SiS2 [P42/mnm]
functional: DFT-r2SCAN
unit cell volume (6 atoms): 106.5 Å³

PbSi5 [#12]
functional: MACE-MPA-0 (machine-learned potential)
unit cell volume: 559.9 Å³
number of formula units Z: 4

Li2BiSbS4 [#51]
functional: DFT (LDA)
unit cell volume (Z = 2): 324.3 Å³

half-Heusler MnPtSn
functional: vdW-DF3-opt2
unit cell volume (12 atoms): 234.4 Å³
volume per atom: 19.53 Å³

Tl2HgSiSe4 [I-42m]
functional: r2SCAN+rVV10
unit cell volume (16 atoms): 428.3 Å³
volume per atom: 26.77 Å³

AlAg [#129]
functional: DFT-PBEsol
unit cell volume: 64.93 Å³
number of formula units Z: 2

NaAgFe2Se4 [#8]
functional: r2SCAN+rVV10
unit cell volume (16 atoms): 405.4 Å³

Rb2BaSnTe4 [#14]
functional: r2SCANh
unit cell volume: 1385 Å³
number of atoms in the cell: 32

CsRbLi3I5 [#8]
functional: DFT-r2SCAN
unit cell volume: 763.4 Å³
number of atoms in the cell: 20

SbBr3 [#12]
functional: PBE+D3(BJ)
unit cell volume: 542.4 Å³
number of atoms in the cell: 16

BaTiN2 [#129]
functional: r2SCAN+rVV10
unit cell volume (Z = 2): 126.2 Å³
volume per atom: 15.78 Å³

Ga7AlN4P4 [#156]
functional: DFT-PBEsol
unit cell volume: 248.2 Å³
number of atoms in the cell: 16

Sc4PtNi2Sn [#166]
functional: MACE-MPA-0 (machine-learned potential)
unit cell volume (hexagonal axes, Z = 3): 434.8 Å³
volume per atom: 18.11 Å³

La2NiSb [Pnma]
functional: DFT-PBEsol
unit cell volume: 424.5 Å³
number of formula units Z: 4

ZnN6 [#14]
functional: r2SCAN+D3(BJ)-ATM
unit cell volume: 379.2 Å³
number of atoms in the cell: 28
volume per atom: 13.54 Å³

ordered Cd0.5Zn0.5Te [#156]
functional: DFT-r2SCAN
unit cell volume (4 atoms): 127.4 Å³